KZnPuS3 in Cmcm
functional: r2SCAN+rVV10
other spins edge below the valence band top: 1.75 eV
other spins edge above the conduction band bottom: 1.14 eV

Rb3NpO4(OH)2·H2O in P21/c
functional: DFT (r2SCAN)
elastic constant (C11): 37.7 GPa
elastic constant (C12): 16.2 GPa
elastic constant (C13): 21.9 GPa
elastic constant (C22): 46.5 GPa
elastic constant (C23): 25.7 GPa
elastic constant (C33): 50.8 GPa

rhombohedral F3PS4Sn3 in R3
functional: DFT (r2SCAN)
electron effective mass: 1.30 m_e

monoclinic FeNiPt in Cm
functional: DFT (r2SCAN)
electrons per atom (filled shells, Fe 3d): 6.5
band centre from the Fermi level (filled shells, Fe 3d): -3.48 eV
electrons per atom (filled shells, Ni 3d): 8.8
band centre from the Fermi level (filled shells, Ni 3d): -2.10 eV
electrons per atom (filled shells, Pt 5d): 9.1
band centre from the Fermi level (filled shells, Pt 5d): -3.94 eV

CaCuP in P63/mmc
functional: r2SCAN+rVV10
magnetic moment: 0.00 μB/atom

GdYbAgS3 in C2/m
functional: DFT (r2SCAN)
states at the Fermi level: 0.41 per eV per atom

orthorhombic Ca3Pd3Zn2 in Cmcm
functional: DFT (r2SCAN)
resistivity times mean free path along worst axis: 33.3 ×10⁻¹⁶ Ω m²

monoclinic NbO5W in C2/c
functional: r2SCAN+U
calculated least direct gap: 1.32 eV

AgBiCr2O8 in I-4
functional: DFT (r2SCAN)
refractive indices for light polarised (across c): 2.668
refractive indices for light polarised (along c): 2.488

orthorhombic CuMnSe4Sn in Imma
functional: DFT (r2SCAN)
states at the Fermi level: 0.28 per eV per atom

TiSb(PO4)3 in R3c
functional: DFT (r2SCAN)
remark: has imaginary modes
electronic permittivity: 3.09
refractive index: 1.76
birefringence: 0.034
reflectance below the gap: 0.076
electronic polarisability: 22.6 Å³ per formula unit
highest polar longitudinal frequency: 1272 cm-1

triclinic C9H14N3O10S3Sm in P-1
functional: r2SCAN+rVV10
remark: 4f levels left out
energy above hull: 144 meV/atom
density: 2.32 g/cm³